Computed values

Q: What does r²SCAN give for AgPdF4 (space group P21/c)?
A: The Neel temperature is 61 K, the mean field temperature is 101 K, the Curie Weiss temperature is -88 K, the magnon bandwidth is 58 meV, the fastest magnon speed is 23 km/s and the slowest magnon speed is 6.9 km/s.

Task: estimate the r²SCAN+U result for BaF6V2 (space group No. 162).
Answer: Neel temperature 30 K, mean field temperature 85 K, Curie Weiss temperature -86 K, magnon bandwidth 15 meV and fastest magnon speed 5.0 km/s

Q: What does r²SCAN+U give for F6FrNiTl (space group No. 74)?
A: The Neel temperature is 29 K, the mean field temperature is 83 K, the Curie Weiss temperature is -83 K, the magnon bandwidth is 22 meV, the fastest magnon speed is 12 km/s and the slowest magnon speed is 3.6 km/s.

Task: estimate the r²SCAN+rVV10 result for K2ReBr2Cl4 (space group C2/m).
Answer: Neel temperature 21 K, mean field temperature 36 K, Curie Weiss temperature -83 K, magnon bandwidth 10 meV, fastest magnon speed 7.8 km/s and slowest magnon speed 1.3 km/s